| Compound | Space group | Functional | Remark | Result |
|---|---|---|---|---|
| Br3 La4 Se2 | P$\bar{3}$m1, no. 164 | r2SCAN+rVV10 | - | unit cell volume (Z = 1) 272.3 Å³; volume per atom 30.26 Å³ |
| HgTl$_{4}$S$_{2}$ (mercury thallium sulfide) | P$\bar{1}$, no. 2 | DFT-PBEsol | doubtful: it relaxed to a cell whose proportions differ from the given one's by over 8% | unit cell volume 213.8 Å³; number of atoms in the cell 7; volume per atom 30.54 Å³ |
| F4 Si1 | I$\bar{4}$3m, no. 217 | r2SCAN+D4 | - | unit cell volume 147.3 Å³; number of formula units Z 2 |
| Pt3CuAl3 | R3m | DFT-PBEsol | - | unit cell volume (hexagonal axes, Z = 3) 304.9 Å³ |
| Y3Ga2Te2 | P-6m2 | r2SCAN+rVV10 | - | unit cell volume (Z = 1) 179.8 Å³; volume per atom 25.69 Å³ |
| Ti$_{2}$AlC MAX phase | - | DFT-r2SCAN | - | unit cell volume (Z = 2) 110.9 Å³ |
| B2 Ca1 La1 Ni6 Pd2 | P6/mmm, no. 191 | DFT-r2SCAN | - | unit cell volume 160.6 Å³; number of formula units Z 1 |
| MgZrSnO4 | I4/mmm | r2SCAN+rVV10 | - | unit cell volume 394.0 Å³; number of atoms in the cell 28 |
| K$_{2}$NiO$_{2}$ (potassium nickel oxide) | I4/mmm, no. 139 | PET-OMat-S (machine-learned potential) | - | unit cell volume 205.8 Å³; number of formula units Z 2 |
| ZrIn$_{3}$N$_{4}$ (zirconium indium nitride) | Pm$\bar{3}$m, no. 221 | DFT-PBEsol | - | unit cell volume (8 atoms) 101.4 Å³; volume per atom 12.67 Å³ |
| intermetallic LaCuGa$_{2}$ | R$\bar{3}$m, no. 166 | HSE03 | - | unit cell volume (hexagonal axes, 12 atoms) 254.4 Å³ |
| LiRhH (lithium rhodium hydride) | P4/mmm, no. 123 | DFT-r2SCAN | - | unit cell volume 27.57 Å³; number of atoms in the cell 3; volume per atom 9.190 Å³ |